{"formula": "(201)-oriented Pb1 Rh4 Sn1 Th4 surface", "sg": "P4/m", "xc": "r2SCAN", "ΔE_N* (functional used in this run) [eV]": -1.19}